Simulation summary

| compound | functional | remark | result |
|---|---|---|---|
| GaSe, doped with 10^18 cm⁻³ Cd, grown at 800 °C with anion share 0.77 | VASP (PBEsol with hybrid band edges) | - | log10 of the holes per cm³ 16.22; supersaturation 0.0210 eV |
| phosphorus-doped ZnTe with a dopant concentration of 10^18.8 cm⁻³, grown at 1000 °C and anion share 0.3 | VASP (PBEsol with hybrid band edges) | - | log10 of the holes per cm³ 18.80; log10 of the compensating charge per cm³ 16.83 |
| niobium-doped MoS$_{2}$ with a dopant concentration of 10^20.5 cm⁻³, grown at 1100 °C and anion share 0.8 | VASP (PBEsol) | - | log10 of the holes per cm³ 20.50; log10 of the solubility per cm³ 20.95; supersaturation -0.343 eV |
| SnO doped to 10^18.5 cm⁻³ with thallium, grown at 300 °C in 10^−2 bar of hydrogen with the anion chemical potential a fraction 1 of the way from the anion-poor to the anion-rich limit, and subsequently annealed at 250 °C | Our DFT code (r2SCAN) | hydrogen from H2 or its compound with the anion, whichever gives it the lower chemical potential | log10 of the holes per cm³ 19.36; log10 of the solubility per cm³ 19.32; supersaturation -0.115 eV |
| lithium-doped ZnSe with a dopant concentration of 10^18 cm⁻³, grown at 1000 °C and anion share 1 | Our DFT code (r2SCAN) | - | log10 of the holes per cm³ 18.16; log10 of the solubility per cm³ 20.61; supersaturation -1.03 eV |
| CdTe, doped with 10^17.75 cm⁻³ P, grown at 1000 °C with anion share 0.65 | VASP (PBEsol with hybrid band edges) | - | log10 of the holes per cm³ 17.66; log10 of the compensating charge per cm³ 16.31; supersaturation -0.259 eV |
| 15% WS$_{2}$-alloyed MoS$_{2}$:P (N_P = 10^19.7 cm⁻³, T$_{growth}$ = 650 °C, anion share = 0.7) | Our DFT code (r2SCAN) | - | log10 of the holes per cm³ 19.22; log10 of the compensating charge per cm³ 12.65; log10 of the solubility per cm³ 17.36; supersaturation 0.709 eV |
| GaAs–GaP alloy (20% GaP) with carbon doping of 10^19.3 cm⁻³, grown at 1000 °C (anion share 0.57, hydrogen pressure 10^−1 bar) and post-annealed at 550 °C | VASP (PBEsol with hybrid band edges) | - | log10 of the holes per cm³ 18.85; log10 of the compensating charge per cm³ 18.64; supersaturation 1.44 eV |
| SnS with 50% SnSe, doped with 10^19.6 cm⁻³ Na, grown at 650 °C with anion share 1 | HSE (33% exact exchange) defect energies in mass action | - | log10 of the holes per cm³ 19.76; log10 of the solubility per cm³ 20.07; supersaturation -0.159 eV |
| solid solution of 30 mol% MoS$_{2}$ in WS$_{2}$, Ta-doped at a level of 10^20.7 cm⁻³, grown under hydrogen (10^−2 bar, 1100 °C, anion share 0.75) and thermally annealed at 500 °C | VASP (PBEsol with hybrid band edges) | hydrogen from H2 or its compound with the anion, whichever gives it the lower chemical potential | log10 of the holes per cm³ 20.70; acceptor level 0.199 eV; supersaturation 0.0893 eV |
| Si, doped with 10^19.63 cm⁻³ B, grown at 900 °C | Our DFT code (r2SCAN) | - | log10 of the holes per cm³ 19.63; supersaturation 0.00238 eV |
| germanium containing 10^19.4 gallium atoms per cm³ as grown in a 10^−3.5 bar hydrogen ambient at 900 °C | VASP (PBEsol with hybrid band edges) | - | log10 of the holes per cm³ 19.40; log10 of the compensating charge per cm³ 12.25 |
| CuGaSe$_{2}$:Mg ([Mg] = 10^19 cm⁻³, growth temperature 850 °C, anion share 1, Cu share 1) | VASP (PBEsol with hybrid band edges) | - | log10 of the holes per cm³ 18.37; log10 of the compensating charge per cm³ 20.37 |
| silicon alloyed with 10% germanium and grown at 800 °C with 10^19.25 boron atoms per cubic centimeter | VASP (PBEsol) | - | log10 of the holes per cm³ 19.25; log10 of the solubility per cm³ 19.40; supersaturation -0.0358 eV |
| CuScO$_{2}$:Mg ([Mg] = 10^19 cm⁻³, growth temperature 780 °C, anion share 0.75, Cu share 1) | HSE06 defect energies in mass-action equilibrium | - | log10 of the holes per cm³ 18.21; supersaturation -0.180 eV |
| GaP with 24% GaAs, doped with 10^19 cm⁻³ Zn, grown at 1000 °C with anion share 0.8 | HSE (33% exact exchange) defect energies in mass action | - | log10 of the holes per cm³ 18.98; log10 of the solubility per cm³ 19.48; supersaturation -0.237 eV |